1. Ag2PbC2O6 (P-3), fixed CaAg2C2O6 cell: mBEEF electron band mass 1.21 m_e
2. Cs3Re3S4I4 (Fm-3m): r2SCAN+rVV10 electron band mass 2.50 m_e
3. VRb2I4Cl2 (C2/m): r2SCAN+U+rVV10 electron band mass 4.70 m_e
4. C13H14OS (P-1): r2SCAN+rVV10 electron band mass 2.70 m_e